DFT results

| Compound | Space group | Case | Theory | Remark | Result |
|---|---|---|---|---|---|
| tetragonal TiPd9In2 | P4/mmm | - | r²SCAN | - | elastic constant C11 211 GPa; elastic constant C12 154 GPa; elastic constant C13 148 GPa; elastic constant C33 206 GPa; elastic constant C44 83.2 GPa; elastic constant C66 86.0 GPa |
| monoclinic C4H8Cl2CoO2 | C2/c | - | r2SCAN+rVV10 | - | site-projected magnetic moment of Co 2.55 μB; site-projected magnetic moment of O 0.03 μB; site-projected magnetic moment of Cl 0.09 μB |
| tetragonal ScNb4C4H | I4/m | - | r²SCAN | - | mass per unit volume 6.75 g/cc; formation energy with respect to competing phases 13 meV/atom; E_coh per atom 6.96 eV atom⁻¹; electronic DOS g(E_F) 0.37 per eV per atom |
| orthorhombic ScHfIn2 | Cmmm | - | r²SCAN | - | number of 5p electrons per indium atom in filled states 2.4; occupied In 5p band center relative to the Fermi level -2.94 eV |
| alpha-Y2Si2O7 | P-1 | at 600 K | r²SCAN | - | cubic-to-harmonic force ratio in percent at classical thermal displacements 19; 100 × τ_4ph⁻¹/τ_total⁻¹ for heat-carrying modes 18; percent of lattice heat conduction due to interband phonon tunneling 54 |
| triclinic RbAg2OsBr8 | P-1 | - | r2SCAN+rVV10 | - | maximum spin moment within an atomic sphere 1.34 μB |
| trigonal CsKCeF6 | P-31c | - | r2SCAN+SOC | - | spin splitting ΔE_VB 0.00 meV; valence-band spin-splitting coefficient α 0.00 eV Å; conduction-electron spin splitting 0.00 meV; coefficient α of the linear-in-k spin splitting in the conduction band 0.00 eV Å |
| trigonal HfZr2TiN4 | P3m1 | tantalum-for-zirconium substitution (TaZr) (site 2 of 2), 1 in 8 | AM05 | - | N(E) within ~0.4 eV of E_F 0.310 states/eV per atom |
| tetragonal Ga2GeTe | I-42d | (102)-oriented surface | r²SCAN | - | E_surf 0.63 J m-2 |
| orthorhombic In4Br3F | Pmn2_1 | - | r2SCAN+rVV10 | - | V_zz(F) 3.39 ×10²¹ V/m²; η_Q(F) 0.44 |
| tetragonal NiRh2Ir | I4/mmm | - | r²SCAN | - | computed band gap including spin-orbit coupling 0.00 eV |
| tetragonal Sr3SnSe4 | P4/mmm | - | r2SCAN+SOC | The undoped crystal's own electrons and holes change the coefficient by 10 μV/K or more up to 10¹⁸ per cm³ at 900 K, and the second set's often at heavier doping and lower temperature too. Those values hang on the gap, and on giving electrons and holes the same relaxation time. r2SCAN usually makes a gap too narrow. HSE06 gives these bands a gap of 0.96 eV | Seebeck tensor component S_aa at 600 K without doping 37 μV K⁻¹; Seebeck tensor component S_aa at 900 K without doping 17 μV K⁻¹; thermoelectric power of the undoped crystal parallel to the c axis at 600 K -45 μV K⁻¹ |
| orthorhombic ScCu6Al6 | Immm | - | r²SCAN | - | formation energy per atom -0.37 eV atom⁻¹ |
| wurtzite GaN | P63mc | Mg on Ga's site next to a vacancy of Ga | HSE06 | the host may rearrange around Mg_Ga–v_Ga(+1); the host may rearrange around Mg_Ga–v_Ga(0); Mg_Ga–v_Ga can rearrange into a lower defect | trap level E_t − E_v (0/+1) 1.07 eV; trap depth E_c − E_t (0/+1) 2.13 eV |
| orthorhombic PdSi | - | - | PBEsol with the coupling to phonons | - | Sommerfeld constant γ 1.60 mJ/(mol K²) |
| Hf6Sn2Si | P-62m | - | r²SCAN | - | V_zz(Sn) 10.0 ×10²¹ V/m²; η_Q(Sn) 0.00; V_zz(Si) -2.66 ×10²¹ V/m²; η_Q(Si) 0.00 |
| rhombohedral BeMg3S2Te2 | R3m | - | r²SCAN | - | softest optical mode frequency at q = 0 (negative if unstable) 34.10 1/cm |
| orthorhombic Sc4Mo3 | Cmme | - | r²SCAN | - | mass per unit volume 5.49 g/cc |
| BaZnGa | Imm2 | - | PBEsol | - | softest optical mode frequency at q = 0 (negative if unstable) 58.48 1/cm; electron-phonon mass enhancement parameter λ 0.841; electron mean free path at 300 K 2.608 nm |
| monoclinic ordered AuBr1.5Cl0.5 | Pm | at 2 GPa | rVV10 | - | softest optical mode frequency at q = 0 (negative if unstable) 24.75 1/cm |
| rhombohedral Na2TlHoBr6 | R3 | - | r2SCAN+rVV10 | - | density of states effective mass for electrons 8.6 mₑ; effective density of states in the conduction band at 300 K 6.3e+20 cm⁻³; splitting between the lowest and second-lowest conduction bands 0.01 eV; hole effective mass 3.6 mₑ; density-of-states mass m_d* for holes 7.9 mₑ; N_V (300 K) 5.6e+20 cm⁻³ |
| tetragonal HgBeSe2 | I-42d | missing mercury atom (VHg) | r2SCAN with HSE06 band edges | - | trap level E_t − E_v (0/+2) 0.37 eV; trap depth E_c − E_t (0/+2) 1.49 eV; trap level E_t − E_v (-1/0) 0.41 eV; trap depth E_c − E_t (-1/0) 1.45 eV; trap level E_t − E_v (-2/-1) 0.59 eV; trap depth E_c − E_t (-2/-1) 1.27 eV |
| triclinic C5H4Br13Cu5N | P-1 | - | r2SCAN+rVV10 shifted to the HSE06 gap | - | refractive index extrapolated to infinite wavelength 2.20; clamped-ion dielectric permittivity ε(∞) 4.86; 589 nm refractive index 2.76; long-wavelength birefringence 0.715; 589 nm birefringence 1.748; direct absorption edge (α = 1 μm⁻¹) 1.90 eV |
| rhombohedral Ca2ZnMoO6 | R3 | - | r²SCAN | - | average volume per atom 11.8 Å3/atom |